Calculated properties

Formula; Space group; Theory; Result
H8La2Yb; Immm, orthorhombic; r²SCAN; "electric field gradient V_zz at La -5.18 ×10²¹ V/m²; asymmetry parameter of the electric field gradient at La 0.36; abs(C_Q) for La 25.8 MHz; La NQR frequency ν_NQR (highest line) 5.46 MHz"
PdAl4Ge; I41/amd; r²SCAN; "electric field gradient V_zz at Pd 0.27 ×10²¹ V/m²; asymmetry parameter of the electric field gradient at Pd 0.00; abs(C_Q) for Pd 4.35 MHz; Pd NQR frequency ν_NQR (highest line) 1.30 MHz; electric field gradient V_zz at Al -2.90 ×10²¹ V/m²; asymmetry parameter of the electric field gradient at Al 0.62"
Cs2F6KPd; I4/mmm, tetragonal; r²SCAN; "electric field gradient V_zz at Cs 2.40 ×10²¹ V/m²; asymmetry parameter of the electric field gradient at Cs 0.00; abs(C_Q) for Cs 0.199 MHz; Cs NQR frequency ν_NQR (highest line) 0.043 MHz; electric field gradient V_zz at K -1.13 ×10²¹ V/m²; asymmetry parameter of the electric field gradient at K 0.00"
ScPtAu2; I4/mmm; r²SCAN; "electric field gradient V_zz at Sc 0.60 ×10²¹ V/m²; asymmetry parameter of the electric field gradient at Sc 0.00; abs(C_Q) for Sc 3.20 MHz; Sc NQR frequency ν_NQR (highest line) 0.686 MHz"
CuNiSiSr; P-3m1, trigonal; r²SCAN; "electric field gradient V_zz at Sr -8.29 ×10²¹ V/m²; asymmetry parameter of the electric field gradient at Sr 0.00; abs(C_Q) for Sr 61.2 MHz; Sr NQR frequency ν_NQR (highest line) 10.2 MHz; electric field gradient V_zz at Ni 4.36 ×10²¹ V/m²; asymmetry parameter of the electric field gradient at Ni 0.00"
Au5In4; C2/m, monoclinic; r²SCAN; "electric field gradient V_zz at In -11.8 ×10²¹ V/m²; asymmetry parameter of the electric field gradient at In 0.25; abs(C_Q) for In 220 MHz; In NQR frequency ν_NQR (highest line) 36.5 MHz"
AlPd5Se; P4/mmm, tetragonal; r²SCAN; "electric field gradient V_zz at Al -0.44 ×10²¹ V/m²; asymmetry parameter of the electric field gradient at Al 0.00; abs(C_Q) for Al 1.58 MHz; Al NQR frequency ν_NQR (highest line) 0.473 MHz; electric field gradient V_zz at Se 4.54 ×10²¹ V/m²; asymmetry parameter of the electric field gradient at Se 0.00"
IrNiSc2; P4/mmm, tetragonal; r²SCAN; "electric field gradient V_zz at Sc -0.41 ×10²¹ V/m²; asymmetry parameter of the electric field gradient at Sc 0.00; abs(C_Q) for Sc 2.16 MHz; Sc NQR frequency ν_NQR (highest line) 0.462 MHz; electric field gradient V_zz at Ni -0.03 ×10²¹ V/m²"
HMoNaO5Zn; Pnma, orthorhombic; r²SCAN; "electric field gradient V_zz at Na 1.05 ×10²¹ V/m²; asymmetry parameter of the electric field gradient at Na 0.99; abs(C_Q) for Na 2.64 MHz; Na NQR frequency ν_NQR (highest line) 1.52 MHz; electric field gradient V_zz at Zn -11.1 ×10²¹ V/m²; asymmetry parameter of the electric field gradient at Zn 0.15"
BNiRu2Y; P4/mmm, tetragonal; r²SCAN; "electric field gradient V_zz at Ru -9.81 ×10²¹ V/m²; asymmetry parameter of the electric field gradient at Ru 0.83; abs(C_Q) for Ru 109 MHz; Ru NQR frequency ν_NQR (highest line) 29.7 MHz; electric field gradient V_zz at B 0.26 ×10²¹ V/m²; asymmetry parameter of the electric field gradient at B 0.00"
Au5Mn2Pd; Pbam, orthorhombic; r²SCAN; "electric field gradient V_zz at Mn -0.27 ×10²¹ V/m²; asymmetry parameter of the electric field gradient at Mn 0.31; abs(C_Q) for Mn 2.15 MHz; Mn NQR frequency ν_NQR (highest line) 0.634 MHz; electric field gradient V_zz at Pd -3.39 ×10²¹ V/m²; asymmetry parameter of the electric field gradient at Pd 0.02"
Hf5N6Zr; C2/m, monoclinic; r²SCAN; "electric field gradient V_zz at Zr -0.32 ×10²¹ V/m²; asymmetry parameter of the electric field gradient at Zr 0.09; abs(C_Q) for Zr 1.34 MHz; Zr NQR frequency ν_NQR (highest line) 0.402 MHz"
Li3Mg2PdO6; C2/m; r²SCAN; "electric field gradient V_zz at Mg 0.31 ×10²¹ V/m²; asymmetry parameter of the electric field gradient at Mg 0.04; abs(C_Q) for Mg 1.51 MHz; Mg NQR frequency ν_NQR (highest line) 0.453 MHz"
BiCl6KPb; P-31c, trigonal; r2SCAN+rVV10; "electric field gradient V_zz at Bi 2.63 ×10²¹ V/m²; asymmetry parameter of the electric field gradient at Bi 0.00; abs(C_Q) for Bi 26.8 MHz; Bi NQR frequency ν_NQR (highest line) 4.47 MHz; electric field gradient V_zz at Cl -7.45 ×10²¹ V/m²; asymmetry parameter of the electric field gradient at Cl 0.96"
AgBr2F4Pt; C2/m, monoclinic; r²SCAN; "electric field gradient V_zz at F 23.3 ×10²¹ V/m²; asymmetry parameter of the electric field gradient at F 0.08"
Al3Ge2La3Pt; P-62m, hexagonal; r²SCAN; "electric field gradient V_zz at La 3.92 ×10²¹ V/m²; asymmetry parameter of the electric field gradient at La 0.58; abs(C_Q) for La 19.5 MHz; La NQR frequency ν_NQR (highest line) 4.04 MHz; electric field gradient V_zz at Al -1.88 ×10²¹ V/m²; asymmetry parameter of the electric field gradient at Al 0.13"